Simulation summary

Within DFT (r2SCAN), Cu<sub>3</sub>V(PO<sub>4</sub>)<sub>4</sub> [#6] is found to have a ΔH<sub>f</sub> of -1.87 eV per atom. La<sub>4</sub>N<sub>2</sub>S<sub>3</sub> [#12] was studied in r²SCAN+rVV10, where its energy separation ΔE to the next valence band equals 0.53 eV. Within r²SCAN shifted to the HSE06 gap, BiSbO4 [Cmcm] is found to have a n<sub>∞</sub> of 2.12, a high-frequency dielectric constant ε<sub>∞</sub> of 4.51, a n(589 nm) of 2.18, a long-wavelength birefringence of 0.072, a birefringence (λ = 589 nm) of 0.081 and a ν<sub>d</sub> of 27. Within DFT (r2SCAN), Y<sub>2</sub>TiInN (yttrium titanium indium nitride) [#123] is found to have a worst-axis ρ<sub>0λ</sub> of 49.1 ×10⁻¹⁶ Ω m² and a charge-current spin polarization P<sub>j</sub> of 5 %. Sc<sub>3</sub>Ir<sub>2</sub>PdAl<sub>3</sub> intermetallic [#189] was studied in DFT (r2SCAN), where its bulk elastic modulus equals 137 GPa. CrRhPt<sub>14</sub> intermetallic [#123] was studied in DFT (r2SCAN), where its total magnetic moment per atom equals 0.03 Bohr magnetons per atom. magnesium tungstate (MgWO<sub>4</sub>) [#15] was studied in r²SCAN+rVV10, where its B/G equals 1.37, its longitudinal wave velocity equals 4.49 km/s, its shear sound velocity equals 2.73 km/s, its v<sub>m</sub> equals 3.02 km/s, its θ<sub>D</sub> equals 396 K and its minimum lattice thermal conductivity equals 1.1 W m⁻¹ K⁻¹. Within rev-vdW-DF2, Ta<sub>2</sub>Sn<sub>2</sub>S<sub>7</sub>Se [#156] is found to have a DOS within ~0.4 eV of E<sub>F</sub> of 0.339 states/eV per atom. MgHgCdTe<sub>3</sub> (magnesium mercury cadmium telluride) [#156] was studied in GLLB-SC, where its reciprocal of the direction-averaged inverse hole effective mass equals 0.195 m_e. Within DFT (r2SCAN), TiNiPt<sub>3</sub>Zn<sub>3</sub> intermetallic [#6] is found to have a ΔH<sub>f</sub> of -0.59 eV per atom. Pt2AuS4 [P2/m] was studied in DFT (r2SCAN), where its electron band mass equals 0.33 m_e. Within r²SCAN+rVV10, Ag<sub>2</sub>TcI<sub>6</sub> (silver technetium iodide) [#148] is found to have a Bader partial charge averaged over Ag sites of 0.39 e, a Bader partial charge averaged over Tc sites of 1.01 e and a Bader partial charge averaged over I sites of -0.30 e. Ir<sub>2</sub>CoNiAl<sub>4</sub> intermetallic [#99] was studied in PET-OMat-S (machine-learned potential), where its G<sub>H</sub> equals 101.9 GPa, its Young's modulus (Voigt–Reuss–Hill average) equals 260.1 GPa, its elastic constant C<sub>11</sub> equals 305.8 GPa, its elastic constant C<sub>12</sub> equals 133.2 GPa, its elastic constant C<sub>13</sub> equals 146.6 GPa and its elastic constant C<sub>33</sub> equals 279.8 GPa. Mn<sub>2</sub>RuIr<sub>6</sub> intermetallic [#2] was studied in DFT (r2SCAN), where its Bader partial charge averaged over Mn sites equals 0.91 e, its Bader partial charge averaged over Ru sites equals 0.21 e and its Bader partial charge averaged over Ir sites equals -0.34 e. Ca7Ge3P2 [Cmmm] was studied in DFT (r2SCAN), where its ΔH<sub>f</sub> equals -0.67 eV per atom. The (11-20) surface of BaSrPBr [R3m] (9.0 Å film) was studied in hybrid DFT (HSE06), where its calculated lowest direct bandgap equals 1.800 eV. Within HSE12s, WRu8 [I4/mmm] is found to have a DOS within ~0.2 eV of E<sub>F</sub> of 0.861 states/eV per atom. BaCrN<sub>2</sub> (barium chromium nitride) [#64] was studied in DFT (r2SCAN), where its B/G equals 3.32, its longitudinal wave velocity equals 4.75 km/s, its shear sound velocity equals 2.20 km/s, its v<sub>m</sub> equals 2.48 km/s, its θ<sub>D</sub> equals 292 K and its minimum lattice thermal conductivity equals 0.79 W m⁻¹ K⁻¹. Within DFT (r2SCAN), Li2SiSeS2 [Cmc21] is found to have a Bader partial charge averaged over Li sites of 0.89 e, a Bader partial charge averaged over Si sites of 2.50 e, a Bader partial charge averaged over Se sites of -1.26 e and a Bader partial charge averaged over S sites of -1.51 e. Within HSE12, SrLiP (strontium lithium phosphide) [#187] is found to have a volume of 22.3 A^3/atom. Within r²SCAN+rVV10, BaMgTe<sub>2</sub> (barium magnesium telluride) [#62] is found to have a barium 5p occupation number per atom of 6.0, an occupied Ba 5p band center relative to the valence band maximum of -13.19 eV, a tellurium 5s occupation number per atom of 1.9, an occupied Te 5s band center relative to the valence band maximum of -10.28 eV, a tellurium 5p occupation number per atom of 5.4 and an occupied Te 5p band center relative to the valence band maximum of -1.87 eV. Y<sub>2</sub>Ag<sub>3</sub>SnSe<sub>6</sub> (yttrium silver tin selenide) [#12] was studied in DFT (r2SCAN), where its spectral width of the hyperbolic regime equals 0.07 eV and its average imaginary part of the interband relative permittivity (800–2500 nm) equals 4.2. The (110) surface of InGaAs2 [I-42d] (ending in As over InGa) was studied in r²SCAN+rVV10, where its mean tensile surface stress (τ<sub>11</sub> + τ<sub>22</sub>)/2 equals 0.6 N/m. AcN<sub>2</sub> (actinium nitride) [#15] was studied in DFT (r2SCAN), where its bulk elastic modulus equals 102 GPa. Within r²SCAN+rVV10, K3AgNp2Se6 [C2/m] is found to have an E<sub>hull</sub> of 40 meV atom⁻¹, a cohesive energy E<sub>c</sub> of 4.10 eV per atom, a density ρ of 5.68 g/cm^3 and a DFT+SOC formation energy of -1.425 eV per atom. Nb<sub>4</sub>GaB (niobium gallium boride) [#124] was studied in DFT (r2SCAN), where its boron 2p occupation number per atom equals 2.4 and its band center ε_2p − E<sub>F</sub> of occupied B states equals -3.07 eV. As measured, CrF2 (P21/c) has a formation enthalpy of -778 kJ/mol (298 K). chromium(II) fluoride (CrF<sub>2</sub>) [#14] was studied in HSEsol, where its ΔH<sub>f</sub> equals -2.78 eV per atom. Within DFT (r2SCAN), V<sub>8</sub>Al<sub>4</sub>C<sub>3</sub>N [#164] is found to have a vanadium 3d occupation number per atom of 3.9, a band center ε_3d − E<sub>F</sub> of occupied V states of -2.59 eV, an aluminum 3p occupation number per atom of 2.3, a band center ε_3p − E<sub>F</sub> of occupied Al states of -3.52 eV, a carbon 2p occupation number per atom of 3.2 and a band center ε_2p − E<sub>F</sub> of occupied C states of -4.66 eV. Within DFT (r2SCAN), AgMgInTe<sub>3</sub> (silver magnesium indium telluride) [#8] is found to have a volume of 34.0 A^3/atom. TaVCo intermetallic [#38] was studied in DFT (r2SCAN), where its logarithmic derivative of the magnetic moment with respect to volume equals 3.46 and its K equals 207 GPa. CuFeCrO<sub>4</sub> (copper iron chromium oxide) [#91] was studied in r²SCAN+U, where its EFG V<sub>zz</sub> (Cr) equals -0.90 ×10²¹ V/m², its electric field gradient asymmetry η at the chromium nucleus equals 0.08, its absolute value of the nuclear quadrupole coupling constant of chromium equals 3.25 MHz and its highest pure quadrupole resonance frequency of chromium equals 1.63 MHz. Within hybrid DFT (HSE06), Hf<sub>2</sub>ZrMoSi<sub>2</sub> (hafnium zirconium molybdenum silicide) [#42] is found to have a ΔH<sub>f</sub> of -0.65 eV per atom.